Calculated properties

formula, symmetry, functional, result
CdTa3B8, P6/mmm, r2SCAN+SOC, unit-cell volume 126.3 Å³; number of formula units Z 1
Cr2GeTe3, P21/m, r2SCAN+rVV10, unit-cell volume (72 atoms) 1789 Å³; volume per atom 24.85 Å³
MgTe, F-43m, PBE, unit-cell volume (8 atoms) 275.8 Å³; volume per atom 34.47 Å³
HfZrCl8, C2, r2SCAN, unit-cell volume 533.0 Å³; number of formula units Z 2
KScP₂O₆, P6₃/mmc, r2SCAN, unit-cell volume (20 atoms) 284.4 Å³
inverse spinel MgFe₂O₄, Imma, r2SCAN+U+rVV10, unit-cell volume 292.0 Å³; number of formula units Z 4
WMoSSe3, P3m1, PBE+D3(BJ), unit-cell volume 114.9 Å³; number of atoms in the cell 6; volume per atom 19.14 Å³
matlockite-type BaFI, P4/nmm, PBEsol, unit-cell volume (6 atoms) 166.5 Å³; volume per atom 27.74 Å³
Te2S5, P212121, r2SCAN+rVV10, unit-cell volume 707.0 Å³; number of atoms in the cell 28
RbKFe₂O₄, C222₁, r2SCAN, unit-cell volume 531.5 Å³; number of atoms in the cell 32; volume per atom 16.61 Å³
CoInRu4, Pm, PBEsol, unit-cell volume 83.26 Å³; number of formula units Z 1
Y3HfN4, R-3m, r2SCAN, "unit-cell volume (hexagonal axes, 24 atoms) 329.3 Å³; volume per atom 13.72 Å³"
PtSO₄, Im-3m, r2SCAN, unit-cell volume 1472 Å³; number of formula units Z 12; volume per atom 20.45 Å³
MnP-type PdGe, -, PBE, unit-cell volume 132.8 Å³; number of atoms in the cell 8
KAu₄In₆, P-6m2, r2SCAN, unit-cell volume (Z = 1) 256.1 Å³; volume per atom 23.28 Å³
NaLiRaSnSe₄, I-4, PET-MAD-S 1.6 (machine-learned potential), unit-cell volume (Z = 2) 478.8 Å³; volume per atom 29.92 Å³